Simulation summary

We ran LDA on AsCuHfSi [P4/nmm] and found that its cell volume V is 121.3 Å³, its number of formula units Z is 2 and its volume per atom is 15.16 Å³. When HgMg$_4$O$_5$ [Immm] is calculated with PBE+D3, the cell volume V is 212.1 Å³ and the number of formula units Z is 2. We ran r2SCAN+D3(BJ)+SOC on Ga$_2$Na$_2$SeTe$_3$ [C2] and found that its volume of the unit cell is 493.7 Å³ and its number of atoms in the cell is 16. We ran r2SCAN+rVV10 on BrCsF$_4$Tl$_4$ [P4mm] and found that its unit cell volume is 238.5 Å³, its number of formula units Z is 1 and its volume per atom is 23.85 Å³.